DFT results

| formula | space group | theory | result |
|---|---|---|---|
| orthorhombic BeB2C2 | Pbcm | PBEsol, Reuss's bound at 300 K | Reuss-averaged bulk modulus at 300 K (PBEsol) 142.1 GPa |
| CsRbNb2Cl6 | Fm-3m | r2SCAN+rVV10 | highest magnetic moment on any atom 1.76 Bohr magnetons; saturation magnetization 0.00 T; energy change from FM to the most stable non-FM ordering -230 meV per magnetic atom |
| Nb2FeSi2 | P4/mbm | DFT (r2SCAN) | ρ_calc 6.72 g/cc; energy relative to competing phases 68 meV atom⁻¹; E_coh per atom 5.90 eV/atom; density of states at the Fermi level 0.43 per eV per atom |
| LaOsP | P4/nmm | DFT (PBE) | net magnetization 0.00 μB per atom |